First-principles data

Formula; Space group; Theory; Bulk modulus B_0 [GPa]
CaCu(CO3)2; P-1; r2SCAN meta-GGA; 83